First-principles data

| crystal | symmetry | method | remark | result |
|---|---|---|---|---|
| K | Im-3m | DFT-PBEsol | doubtful | conventional cell volume 141.3 Å³; number of atoms in the cell 2 |
| MnPt3 | I4/mmm | DFT-r2SCAN | - | unit cell volume (8 atoms) 120.2 Å³ |
| rock salt VC | - | DFT-r2SCAN | - | unit cell volume (8 atoms) 71.17 Å³; volume per atom 8.897 Å³ |
| K<sub>3</sub>LiTe<sub>2</sub> | Ibam | r²SCAN+rVV10 | - | cell volume 878.4 Å³; number of atoms in the cell 24 |
| PtPb<sub>4</sub> | P4/nbm | DFT-r2SCAN | - | volume of the conventional unit cell 275.7 Å³; number of atoms in the cell 10; volume per atom 27.57 Å³ |
| LuIn<sub>2</sub> | P6/mmm | DFT-r2SCAN | - | volume of the unit cell 72.37 Å³; number of atoms in the cell 3; volume per atom 24.12 Å³ |
| IrAg<sub>2</sub>Cu<sub>3</sub> | P2/m | DFT-HSE06 | - | unit cell volume 84.63 Å³; number of formula units Z 1; volume per atom 14.10 Å³ |
| Ga5AlP6 | Cm | DFT-PBE | - | cell volume V 500.4 Å³; number of atoms in the cell 24 |
| BaMgPdAl | R3m | DFT-PBEsol | - | volume of the unit cell (hexagonal axes) 315.8 Å³; number of formula units Z 3 |
| MgTiPt<sub>2</sub> | Fm-3m | DFT-PBEsol | - | unit cell volume (16 atoms) 246.6 Å³ |
| Ag<sub>2</sub>CuSn | Pmn2<sub>1</sub> | DFT-PBEsol | - | volume of the unit cell 134.3 Å³; number of atoms in the cell 8 |
| Sr<sub>2</sub>SH<sub>2</sub> | I4/mmm | DFT-r2SCAN | - | volume of the conventional unit cell 189.6 Å³; number of atoms in the cell 10 |